When MnTaWO<sub>6</sub> (space group P4<sub>2</sub>nm) is calculated with r2SCAN+U, the hole mass (in the ab plane) is 1.6 m_e.
When ZnGa2S4 (space group P-42m) is calculated with r²SCAN, the static dielectric constant is 8.9.
We ran r²SCAN on Sc<sub>4</sub>O<sub>4</sub>Se<sub>3</sub> (space group Amm2) and found that its formation energy is -2.89 eV/atom.
We ran r²SCAN on DyHo<sub>2</sub>YN<sub>4</sub> (space group P2/m) and found that its nearest neighbours (Ho–N) is 2.43 Å, its nearest neighbours (Dy–N) is 2.44 Å and its nearest neighbours (Y–N) is 2.44 Å.
When Pb<sub>4</sub>HgF<sub>10</sub> (space group R-3m) is calculated with r2SCAN shifted to the HSE06 gap, the refractive index at 589 nm (across c) is 1.83 and the refractive index at 589 nm (along c) is 1.84.
When AcZn<sub>2</sub>AlSi (space group Imm2) is calculated with r²SCAN, the colour CIELAB (L*) is 79, the colour CIELAB (a*) is 1, the colour CIELAB (b*) is -5 and the colour CIELAB (C*) is 5.
When the (110) surface of ZrCu2Ga (space group Fm-3m) (6.5 Å film) is calculated with r²SCAN, the mean distance to the nearest neighbour is 2.644 Å, the distance between the film's outermost nuclei is 4.478 Å and the shortest distance between two atoms is 2.637 Å.
When RbTlO2 (space group R-3m) is calculated with r²SCAN, the formation energy is -1.12 eV/atom.
When NbRh5Ga4 (space group P4/mmm) is calculated with r²SCAN, the permittivity at 633 nm (ε1) is 2.7 and the permittivity at 633 nm (ε2) is 19.
When a (010)-oriented slab of Co<sub>2</sub>Pt<sub>2</sub>NiAl (about 7 Å thick, orientation given in the ordered crystal's axes, with ruthenium in place of the outermost aluminum) is calculated with GGA-PBEsol, the work function is 5.12 eV.
We ran DD-r2SCANH with spin-orbit coupling on ZnHfTeO<sub>6</sub> (space group P312) and found that its excess of the least direct gap over the band gap by DD-r2SCANH is 0.06 eV.
When InP is calculated with r2SCAN+SOC, the undoped conductivity over relaxation time (600 K) is 0.00014 ×10¹⁸ per Ω m s and the undoped conductivity over relaxation time (900 K) is 0.0083 ×10¹⁸ per Ω m s.
We ran r²SCAN on Ti<sub>2</sub>AlC<sub>2</sub> (space group P-6m2) and found that its volume is 11.8 Å³/atom.
When Nb<sub>4</sub>Ir<sub>5</sub>Al (space group P4/mmm) is calculated with r²SCAN, the states at the Fermi level is 0.65 per eV per atom.
When Hf<sub>2</sub>ZrRu<sub>3</sub> (space group P-3m1) is calculated with r²SCAN, the nearest neighbours (Hf–Ru) is 2.78 Å and the nearest neighbours (Zr–Ru) is 2.80 Å.
When Mo<sub>2</sub>N (space group P6<sub>3</sub>/mmc) is calculated with r²SCAN (remark: without LO-TO splitting), the highest zone-center phonon frequency is 563 cm-1.
When Li2Si2O5 (space group Pbcn) is calculated with r²SCAN, the mean electron effective mass is 0.56 m_e.
We ran r²SCAN on Mn4Pd5Pt4 (space group I4/m) and found that its field gradient Vzz (Mn) is -1.77 ×10²¹ V/m², its field gradient's asymmetry (Mn) is 0.14, its quadrupole coupling size (Mn) is 14.1 MHz and its highest NQR line (Mn) is 4.21 MHz.
We ran GGA-PBEsol on Ti<sub>4</sub>RhPd (space group P4/mmm) ((001)-plane biaxial strain: -1%) and found that its lowest optical phonon at the zone centre (negative if imaginary) is 104.2 cm⁻¹.
We ran r2SCAN+rVV10 on α-PtO<sub>2</sub> (space group P-3m1) and found that its rms displacement along one axis at 0 K (Pt) is 0.026 Å and its rms displacement along one axis at 0 K (O) is 0.048 Å.
When Rb<sub>2</sub>NaInO<sub>3</sub> (space group Cmme) is calculated with r²SCAN, the nearest neighbours (In–O) is 2.04 Å, the nearest neighbours (Na–O) is 2.36 Å and the nearest neighbours (Rb–O) is 2.89 Å.
We ran HSE06+SOC on hole-type charge carriers in Ag<sub>3</sub>GeF<sub>7</sub> (space group Cm) (remark: The holes are so heavy that they may hop rather than move in bands, which the calculation assumes) and found that its Seebeck coefficient at 300 K (doping 1e+18 per cm³) is 740 μV/K, its Seebeck coefficient at 300 K (doping 1e+19 per cm³) is 542 μV/K, its Seebeck coefficient at 300 K (doping 1e+20 per cm³) is 345 μV/K and its Seebeck coefficient at 300 K (doping 1e+21 per cm³) is 158 μV/K.
When Ba2OI2 (space group Ibam) (at 600 K) is calculated with r2SCAN+rVV10, the frequency below which heat is carried (50%) is 32 cm-1 and the frequency below which heat is carried (90%) is 244 cm-1.
We ran r²SCAN on Hf<sub>5</sub>O<sub>2</sub>N<sub>5</sub> (space group C2/m) (remark: metallic, and in good metals electrons carry most of the heat) and found that its electronic thermal conductivity by Wiedemann Franz at 300 K is 15 W/(m K), its bulk over shear modulus is 1.77, its longitudinal sound speed is 6.14 km/s, its transverse sound speed is 3.49 km/s, its mean sound speed is 3.88 km/s, its Debye temperature is 510 K and its minimum lattice thermal conductivity is 1.4 W/(m K).
We ran r2SCAN+U on Ni2In2O7 (space group Fd-3m) and found that its density is 6.90 g/cm³ and its energy above competing phases is 44 meV/atom.
When P vacancy in CaIn2P2 (space group P63/mmc) is calculated with r2SCAN with HSE06 band edges, the transition level above valence band (+1/0) is 0.24 eV, the transition level below conduction band (+1/0) is 0.88 eV, the transition level above valence band (0/-1) is 0.43 eV, the transition level below conduction band (0/-1) is 0.69 eV, the transition level above valence band (-1/-2) is 0.91 eV and the transition level below conduction band (-1/-2) is 0.21 eV.
When Ba<sub>2</sub>CuZnCr<sub>2</sub>F<sub>14</sub> (space group C2/c) is calculated with HSE, the sizes of the largest moments within atomic spheres (Cr) is 2.41 μB and the sizes of the largest moments within atomic spheres (Cu) is 0.83 μB.
We ran r²SCAN on Mn<sub>2</sub>TiSn (space group Fm-3m) and found that its colour CIELAB (L*) is 77, its colour CIELAB (a*) is 3, its colour CIELAB (b*) is 5 and its colour CIELAB (C*) is 6.
When Y<sub>2</sub>GeMoO<sub>8</sub> (space group I-4) is calculated with r2SCAN shifted to the HSE06 gap, the refractive index at 589 nm (across c) is 2.17 and the refractive index at 589 nm (along c) is 2.06.
When an O-site vacancy (V<sub>O</sub>) in SrAl<sub>2</sub>Sb<sub>2</sub>O<sub>7</sub> (space group R32) (frac. coords [-0.0, 0.61, 0.07], Wyckoff symbol 18f) is calculated with r2SCAN with HSE06 band edges (remark: further charges may be stable), the emission width at 300 K (electron capture at charge +1) is 0.59 eV.
When LuMgCrS<sub>4</sub> (space group Imma) is calculated with r²SCAN, the density is 4.26 g/cm³, the energy above competing phases is 50 meV/atom and the cohesive energy is 4.70 eV/atom.
When K<sub>3</sub>Tl(TeO<sub>3</sub>)<sub>2</sub> (space group P-3) is calculated with r2SCAN with the gap of HSE06, with independent particles, the film's extinction coefficient k at 532 nm is 0.00 and the film's refractive index n at 532 nm is 1.91.